MnO (P6_3/mmc, #194) was studied in r²SCAN+U, where its heat of formation equals -1.94 eV atom⁻¹. Experiment gives MnO (Fm-3m) a formation enthalpy of -384.9 kJ/mol (298 K, nonstoichiometric compound). Within SevenNet-0 (machine-learned potential), Sr2SnPbO6 (Pmm2, #25) is found to have a heat of formation of -1.93 eV atom⁻¹.